First-principles data

formula & symmetry & functional & result & expt. \\
\hline
C4H6CuO6 & P21/c & r2SCAN+rVV10 & calculated smallest valence-to-conduction band separation at the same k-point 1.72 eV & - \\
Cr2O2ClF & Pmm2 & HSE06 & calculated smallest valence-to-conduction band separation at the same k-point 3.72 eV & - \\
Cu(NO$_{3}$)$_{2}$·6H$_{2}$O & P$\bar{1}$ & r2SCAN+U+rVV10 & calculated smallest valence-to-conduction band separation at the same k-point 2.69 eV & - \\
Rb$_{2}$Na$_{3}$H$_{5}$ & C2/m & HSE06 & calculated smallest valence-to-conduction band separation at the same k-point 4.18 eV; bandgap calculated with spin–orbit coupling (SOC) 4.18 eV & - \\
scheelite-type PWO & I4$_{1}$/a & HSE06 & calculated smallest valence-to-conduction band separation at the same k-point 4.55 eV; bandgap calculated with spin–orbit coupling (SOC) 4.17 eV; calculated minimum direct band gap with spin-orbit coupling 4.29 eV & band gap = 3.9 eV (scheelite) \\